DFT results

| Formula | Symmetry | Method | Result |
|---|---|---|---|
| Zn5Rh4Mn | No. 12 | r²SCAN | stiffness matrix element C44 43.4 GPa; stiffness matrix element C55 82.8 GPa; stiffness matrix element C66 93.7 GPa; stiffness matrix element C15 44.8 GPa; stiffness matrix element C25 -17.4 GPa; stiffness matrix element C35 -24.1 GPa |
| CaCdGe | P-62m | r²SCAN | plasma energy 0.91 eV; root mean square (RMS) electron velocity on the Fermi surface 4.52 ×10⁵ m/s; product of resistivity and mean free path 292 ×10⁻¹⁶ Ω m²; ωp,min 0.78 eV; maximum Drude plasma frequency 1.11 eV; ρλ product along the best axis 218 ×10⁻¹⁶ Ω m² |
| Sc2Mg2Ag2AuIn | P-4m2 | r²SCAN | imaginary part of the interband dielectric function at 0.5 eV 64; imaginary part of the interband dielectric function at 0.75 eV 53; imaginary part of the interband dielectric function at 1 eV 37; imaginary part of the interband dielectric function at 1.25 eV 23; imaginary part of the interband dielectric function at 1.5 eV 15; imaginary part of the interband dielectric function at 2 eV 9.8 |
| D022 TiAl3 | I4/mmm | HSEsol | mean density of states in a window of roughly ±0.2 eV centred on EF 0.286 states/eV per atom; ⟨vF⟩ 7.081 10⁵ m/s |